Computed values

tetragonal YTi$_2$Rh$_3$ (space group P4/mmm) by r2SCAN -> bulk modulus B$_0$ 161 GPa
orthorhombic NaCdSb (space group Pnma) by r2SCAN+rVV10 -> mean Bader effective charge Q$_B$ of Na 0.84 e, mean Bader effective charge Q$_B$ of Cd 0.23 e, mean Bader effective charge Q$_B$ of Sb -1.07 e